trigonal beryllium mercury sulfide BeHgS₂ (P3m1) | DFT (LDA) | hole mass (harmonic mean over directions): 0.358 m_e
β-copper(I) iodide (P6₃mc) | PW91 | hole mass (harmonic mean over directions): 0.463 m_e [lab value: CuI (F-43m): hole mass 1.4 m_e (from emission band temperature shift, exciton-electron collision emission)]